Calculated properties

| Formula | Symmetry | Theory | Remark | Result |
|---|---|---|---|---|
| Hf2MoPd | P4/mmm | PET-OMat-S (machine-learned potential) | - | volume of the conventional unit cell (4 atoms) 72.95 Å³ |
| TbRhAs | Pnma, No. 62 | r2SCAN meta-GGA | - | volume of the conventional unit cell (Z = 4) 221.5 Å³ |
| KCo3Te3 | C2/m | r2SCAN+rVV10 | - | volume of the conventional unit cell 731.6 Å³; number of formula units Z 4 |
| Pd2Co2Ni2Si3 | Amm2 | r2SCAN meta-GGA | doubtful: a missing or small moment may come from starting with too little spin, or none | volume of the conventional unit cell (Z = 2) 214.7 Å³; volume per atom 11.93 Å³ |
| Ti3PdNi3P4 | Pm, No. 6 | DFT (PBEsol) | - | volume of the conventional unit cell 147.1 Å³; number of formula units Z 1 |
| Zn2SnS2Se | P3m1, No. 156 | DFT (PBEsol) | - | volume of the conventional unit cell (6 atoms) 140.3 Å³ |
| Sn4SSeTe2 | Pm, No. 6 | r2SCAN+rVV10 | - | volume of the conventional unit cell 234.0 Å³; number of formula units Z 1; volume per atom 29.26 Å³ |
| zinc-blende AlP | - | DFT (PBEsol) | - | volume of the conventional unit cell (8 atoms) 163.6 Å³ |
| K2ReOCl5 | Pnma, No. 62 | r2SCAN+rVV10 | - | volume of the conventional unit cell (36 atoms) 856.4 Å³ |
| Ca2LaS3 | P-3m1, No. 164 | HSE06 hybrid DFT | - | volume of the conventional unit cell (Z = 1) 142.7 Å³; volume per atom 23.78 Å³ |
| ellisite (Tl3AsS3) | - | r2SCAN meta-GGA | - | volume of the conventional unit cell (hexagonal axes) 581.3 Å³; number of formula units Z 3; volume per atom 27.68 Å³ |
| hexagonal YPO4 | - | r2SCAN meta-GGA | - | volume of the conventional unit cell 255.6 Å³; number of atoms in the cell 18 |